Simulation summary

crystal & symmetry & system & method & remark & result & measured \\
\hline
Pm$\bar{3}$m Ti$_3$AlC (111) deposited on Cm InGa$_3$N$_4$ (010) [wurtzite (11-20)] & - & - & r2SCAN+rVV10 & this method failed a lab check: work of separation & work of separation 3.29 J/m² & - \\
ZrHfO$_4$ & No. 125 & (100) surface plane, terminated by 2 O, with HfZr beneath & r2SCAN meta-GGA & - & calculated gap at face 3.69 eV & - \\
RuSb2Te & Immm & - & r2SCAN+rVV10 & - & interband ε2 (3 eV) 26; interband ε2 (5 eV) 10 & - \\
jacobsite (Fe$_2$MnO$_4$) & - & - & rev-vdW-DF2 & - & formation energy -1.5 eV per atom & formation enthalpy -1229 kJ/mol (298 K) \\
Li$_5$PTe & No. 123 & - & SCAN & - & hole mass (harmonic mean over directions) 0.510 m_e & - \\
KDyO2 & R-3m & - & MS-B86bl & - & magnetic moment 1.2 μB per atom & - \\
ZrTaSe2Te2 & P-3m1 & at 1 GPa & rVV10 & - & calculated band gap 0.0 eV & - \\
Ca2TiPt4Ge3 & P-4m2 & - & r2SCAN meta-GGA & - & states at Fermi level with spin-orbit coupling 0.53 per eV per atom & - \\